First-principles data

r²SCAN gives tetragonal Mn2Fe2Co2GaAl (P-4m2, tetragonal) a g(EF) of 0.59 per eV per atom.
r²SCAN predicts that monoclinic Ti8AuSn2 (C2/m, monoclinic) has a g(EF) of 0.70 per eV per atom.
r²SCAN gives cubic PdInGe (F-43m, cubic) a g(EF) of 0.32 per eV per atom.
r²SCAN gives trigonal Y2Ni3PtGa2 (P3m1, trigonal) a g(EF) of 0.53 per eV per atom.
r²SCAN gives Pd6Cu3Ag2 (R-3m) a g(EF) of 0.56 per eV per atom.
r²SCAN predicts that Au2GeBi (R-3m) has a g(EF) of 0.41 per eV per atom.
r²SCAN gives hexagonal CaAg6Al4 (P-6m2, hexagonal) a g(EF) of 0.35 per eV per atom.
r²SCAN gives La4Ag3Au (Pm) a g(EF) of 0.65 per eV per atom.
r²SCAN gives hexagonal LaAlSi (P-6m2, hexagonal) a g(EF) of 0.23 per eV per atom.
r2SCAN+U gives monoclinic Ag3Ni(PO4)2 (C2/m, monoclinic) a g(EF) of 0.26 per eV per atom.
r²SCAN gives LaZn2Sn2 (I4/mmm) a g(EF) of 0.45 per eV per atom.
r²SCAN gives Sr2Ir3AuSb4 (P-4m2) a g(EF) of 0.45 per eV per atom.
r²SCAN predicts that tetragonal Sr5Au2Bi (I4/mcm, tetragonal) has a g(EF) of 0.46 per eV per atom.
r2SCAN+rVV10 predicts that monoclinic RhGeSe4 (C2/m, monoclinic) has a g(EF) of 0.44 per eV per atom.
r²SCAN predicts that rhombohedral YMg2Pt4Al (R-3m, rhombohedral) has a g(EF) of 0.36 per eV per atom.
r2SCAN+rVV10 gives La4PNSe2 (P2/m) a g(EF) of 0.37 per eV per atom.